First-principles data

compound	space group	case	functional	remark	result
Hf6HgBiPb	P-6	-	HISS	-	V/N 22.5 Å^3/atom
Co4AuSe8	F-43m	-	r2SCAN meta-GGA	-	unscreened Drude plasma energy 2.58 eV; lowest plasmon excitation energy 20.43 eV; solar absorptance αs (opaque) 54 %; T_vis of a 10 nm film 32 %; average imaginary part of the interband relative permittivity (800–2500 nm) 22
non-crystalline AlSiYOx (Al:Si:Y = 73:14:13)	-	-	r2SCAN with HSE06's shift	a learned potential made the glass	calculated Tauc band gap 6.031 eV; optical constant n at 633 nm 1.700
Ta2ZnC	P63/mmc	-	r2SCAN meta-GGA	-	average imaginary part of the interband relative permittivity (800–2500 nm) 37
sulvanite copper niobium selenide	P-43m	-	r2SCAN meta-GGA	-	me* 1.10 m0
GdNi4Si	Cmmm	-	r2SCAN meta-GGA	-	C44 62.0 GPa; C55 90.9 GPa; C66 61.1 GPa
non-crystalline LaO (atomic ratio La:O = 40:60)	-	Co on the La site (Co_La), site-averaged	HSE06 hybrid DFT	this method failed its lab check; a learned potential made the glass	(+/0) CTL above the VBM 0.71 eV; (+/0) CTL below the CBM 4.04 eV; (0/−) CTL above the VBM 1.84 eV; (0/−) CTL below the CBM 2.92 eV; (−/2−) CTL above the VBM 3.66 eV; (−/2−) CTL below the CBM 1.10 eV
La2O3(0001) [P-3m1] on top of ZrN(100) [Fm-3m]	-	-	r2SCAN+rVV10	this method missed its lab check	bulk static dielectric constant of the film material along the film normal 24.9; bulk-crystal electronic permittivity of the film material in the film's out-of-plane direction 4.42
CaOBr2	Cm	-	r2SCAN meta-GGA	-	energy above the convex hull 37 meV/atom; cohesive energy (E_coh) 3.60 eV per atom; density 3.71 g/cm^3
ordered Mg0.5Cd0.25Hg0.25S0.5Se0.5	Pmm2	under biaxial strain of +3% in the (010) plane	r2SCAN meta-GGA	-	lowest optical phonon frequency at Γ (imaginary shown as negative) 29.46 cm-1; average ε∞ 5.520; directionally averaged long-wavelength refractive index 2.349
Ba3In5	Cmcm	-	r2SCAN meta-GGA	-	distance between nearest indium atoms 3.04 angstrom; shortest Ba–In bond length 3.55 angstrom
Cs2Cd3Te4	Ibam	-	LAK	-	E_form -0.89 eV per atom
Li2PbGeS4	I-42m	-	DFT (PBE)	-	E_form -0.83 eV per atom
Tl2SrNpBr8	P2/m	-	r2SCAN+rVV10 shifted to the HSE06 gap	-	index of refraction at 589 nm for light polarized 39° from the c-axis 2.04; index of refraction for b-polarized light (589 nm) 2.09; refractive index at 589 nm in a direction 43° from the a axis 2.40
CsLiMnTe2	I-4m2	-	HSE06 hybrid DFT	not the ground state	V/N 33.5 Å^3/atom
MgMo2Si2	P4/mbm	(001) surface, ending in MgSi2 over 2 Mo	r2SCAN meta-GGA	-	E_vac − EF 4.52 eV